{"formula": "SrHfCoAs2", "sg": "I-4m2", "xc": "hybrid DFT (HSE06)", "remark": "another spin order may be lower", "total spin moment per formula unit [μB]": 1.45}
{"formula": "Au1 Eu2 Ga4 Pd3", "sg": "P-4m2, No. 115", "xc": "DFT (r2SCAN)", "remark": "the magnetic order is undecided", "total spin moment per formula unit [μB]": 0.00}